Computed values

Mg2RhAl3 (R-3m, No. 166) (at p = 5 GPa) was studied in r2SCAN+SOC, where its volume equals 15.9 Å³/atom. RbTa(PO4)2 (P-3, No. 147) was studied in r²SCAN, where its volume equals 15.8 Å³/atom. Within DFT-LDA, RuCo2Al3 (P4/mmm, No. 123) is found to have a volume of 11.7 Å³/atom. Within r²SCAN, Y3CoC4 (P-1, No. 2) is found to have a volume of 14.4 Å³/atom.